Co2Fe2Mn3 in R3m by SevenNet-0 (machine-learned potential) → shear modulus (Hill average) 86.94 GPa, Young's modulus (Hill average) 235.2 GPa, elastic constant C11 416.7 GPa, elastic constant C12 175.7 GPa, elastic constant C13 183.2 GPa, elastic constant C33 483.3 GPa
Sc4In2CN in P-3m1 by PET-MAD-S 1.6 (machine-learned potential) → shear modulus (Hill average) 63.60 GPa, Young's modulus (Hill average) 151.3 GPa, elastic constant C11 170.8 GPa, elastic constant C12 44.36 GPa, elastic constant C13 29.64 GPa, elastic constant C33 183.2 GPa
Ni2Pt3Mn2 in R3m by MACE-MPA-0 (machine-learned potential) → shear modulus (Hill average) 67.38 GPa, Young's modulus (Hill average) 179.5 GPa, elastic constant C11 264.6 GPa, elastic constant C12 125.5 GPa, elastic constant C13 124.0 GPa, elastic constant C33 330.8 GPa
FeSeS in Pmn2_1 by DFT (PBEsol) → shear modulus (Hill average) 118.0 GPa, Young's modulus (Hill average) 281.8 GPa, Poisson's ratio (Hill average) 0.194, longitudinal speed of sound in a polycrystal 6.965 km/s, transverse speed of sound in a polycrystal 4.289 km/s
As2CuO4 in P4/ncc by SevenNet-0 (machine-learned potential) (remark: not the ground state) → shear modulus (Hill average) 16.70 GPa, Young's modulus (Hill average) 45.35 GPa, elastic constant C11 74.32 GPa, elastic constant C12 52.87 GPa, elastic constant C13 27.96 GPa, elastic constant C33 114.0 GPa
Y2Zn4AlGa3 in C222 by MACE-MPA-0 (machine-learned potential) → shear modulus (Hill average) 45.86 GPa, Young's modulus (Hill average) 116.6 GPa, highest zone-centre vibration of the computed cell 272.0 cm⁻¹, energy of mixing from YZn2Ga2 and YZn2Al2 in the I4/mmm structure 0.225 meV/atom, Poisson's ratio (Hill average) 0.271, longitudinal speed of sound in a polycrystal 4.907 km/s
PbBa3SbSe2Br in Immm by PET-OMAD-S (machine-learned potential) → shear modulus (Hill average) 14.71 GPa, Young's modulus (Hill average) 38.55 GPa, highest zone-centre vibration of the computed cell 133.1 cm⁻¹, Poisson's ratio (Hill average) 0.310, longitudinal speed of sound in a polycrystal 3.075 km/s, transverse speed of sound in a polycrystal 1.612 km/s
Y3AsO6 in R-3 by MACE-MPA-0 (machine-learned potential) → shear modulus (Hill average) 49.41 GPa, Young's modulus (Hill average) 131.8 GPa, elastic constant C11 220.2 GPa, elastic constant C12 97.71 GPa, elastic constant C13 103.1 GPa, elastic constant C33 154.8 GPa
Pb2SnSTe2 in C2/m, atomic ordering with C2/m symmetry by PET-OMat-S (machine-learned potential) → shear modulus (Hill average) 20.28 GPa, Young's modulus (Hill average) 52.34 GPa, highest zone-centre vibration of the computed cell 149.1 cm⁻¹, energy relative to the Imm2 order -0.370 meV/atom, Poisson's ratio (Hill average) 0.290, longitudinal speed of sound in a polycrystal 3.102 km/s
SnIn2S in I-42d by DFT (PBEsol) → shear modulus (Hill average) 16.08 GPa, Young's modulus (Hill average) 42.83 GPa, elastic constant C11 53.24 GPa, elastic constant C12 37.36 GPa, elastic constant C13 35.50 GPa, elastic constant C33 58.77 GPa
Pt2NiTe6 in R-3 by PET-OMAD-S (machine-learned potential) → shear modulus (Hill average) 30.08 GPa, Young's modulus (Hill average) 78.63 GPa, highest zone-centre vibration of the computed cell 217.5 cm⁻¹, energy of mixing from PtTe2 and NiTe2 in the P-3m1 structure 5.743 meV/atom, Poisson's ratio (Hill average) 0.307, longitudinal speed of sound in a polycrystal 3.366 km/s
Pt3Mg in Cmmm by PET-OMat-S (machine-learned potential) → shear modulus (Hill average) 63.46 GPa, Young's modulus (Hill average) 170.2 GPa, Poisson's ratio (Hill average) 0.341
Al3CoSc3SiGe in P-6 by MACE-MPA-0 (machine-learned potential) → shear modulus (Hill average) 70.79 GPa, Young's modulus (Hill average) 174.8 GPa, highest zone-centre vibration of the computed cell 336.3 cm⁻¹, energy of mixing from Sc3CoAl3Ge2 and Sc3CoAl3Si2 in the P-62m structure 1.323 meV/atom, Poisson's ratio (Hill average) 0.235, longitudinal speed of sound in a polycrystal 6.997 km/s
YLa5As6 in C2/m by SevenNet-0 (machine-learned potential) → shear modulus (Hill average) 27.29 GPa, Young's modulus (Hill average) 71.68 GPa, Poisson's ratio (Hill average) 0.313, longitudinal speed of sound in a polycrystal 4.107 km/s, transverse speed of sound in a polycrystal 2.141 km/s, elastic Debye temperature 233.1 K
LaAgPt2Al2 in Cccm by PET-OMat-S (machine-learned potential) → shear modulus (Hill average) 54.25 GPa, Young's modulus (Hill average) 141.2 GPa, highest zone-centre vibration of the computed cell 359.2 cm⁻¹, Poisson's ratio (Hill average) 0.301, longitudinal speed of sound in a polycrystal 4.360 km/s, transverse speed of sound in a polycrystal 2.325 km/s
Co2Ge3 in C2/c by MACE-MPA-0 (machine-learned potential) → shear modulus (Hill average) 50.97 GPa, Young's modulus (Hill average) 132.4 GPa, Poisson's ratio (Hill average) 0.299, longitudinal speed of sound in a polycrystal 4.861 km/s, transverse speed of sound in a polycrystal 2.603 km/s, elastic Debye temperature 352.3 K
Al4Cu2Ag in Cmmm by PET-OMat-S (machine-learned potential) → shear modulus (Hill average) 27.78 GPa, Young's modulus (Hill average) 75.85 GPa, Poisson's ratio (Hill average) 0.365, longitudinal speed of sound in a polycrystal 5.007 km/s, transverse speed of sound in a polycrystal 2.308 km/s, elastic Debye temperature 309.9 K
AlCuAgNi in Pmmm by MACE-MPA-0 (machine-learned potential) → shear modulus (Hill average) 42.78 GPa, Young's modulus (Hill average) 116.1 GPa, Poisson's ratio (Hill average) 0.356, longitudinal speed of sound in a polycrystal 4.929 km/s, transverse speed of sound in a polycrystal 2.328 km/s, elastic Debye temperature 327.4 K
In3Rh2La3 in P-62m by PET-OMat-S (machine-learned potential) → shear modulus (Hill average) 15.47 GPa, Young's modulus (Hill average) 42.77 GPa, elastic constant C11 80.08 GPa, elastic constant C12 56.00 GPa, elastic constant C13 52.86 GPa, elastic constant C33 67.13 GPa
Pb2STe in R-3m by DFT (PBEsol) → shear modulus (Hill average) 29.31 GPa, Young's modulus (Hill average) 74.01 GPa, energy relative to the P4/mmm structure -69.04 meV/atom, Poisson's ratio (Hill average) 0.263, longitudinal speed of sound in a polycrystal 3.337 km/s, transverse speed of sound in a polycrystal 1.894 km/s
HgCdSeTe in Pmc2_1 by DFT (PBEsol) → shear modulus (Hill average) 13.56 GPa, Young's modulus (Hill average) 37.00 GPa, Poisson's ratio (Hill average) 0.365
SnMg3Pb2S6 in P3m1 by PET-OMat-S (machine-learned potential) → shear modulus (Hill average) 34.73 GPa, Young's modulus (Hill average) 87.40 GPa, elastic constant C11 94.96 GPa, elastic constant C12 37.16 GPa, elastic constant C13 41.64 GPa, elastic constant C33 114.4 GPa
BiCuRb5Sb in R3m by hybrid DFT (HSE06) → shear modulus (Hill average) 4.72 GPa, Young's modulus (Hill average) 12.65 GPa, energy of mixing from Rb5CuSb2 and Rb5CuBi2 in the R-3m structure 0.044 meV/atom, Poisson's ratio (Hill average) 0.340, longitudinal speed of sound in a polycrystal 2.179 km/s, transverse speed of sound in a polycrystal 1.073 km/s
Ruddlesden–Popper Hf2Ba3S7 in I4/mmm by PET-OMat-S (machine-learned potential) → shear modulus (Hill average) 32.88 GPa, Young's modulus (Hill average) 83.84 GPa, elastic constant C11 127.7 GPa, elastic constant C12 28.68 GPa, elastic constant C13 33.65 GPa, elastic constant C33 112.3 GPa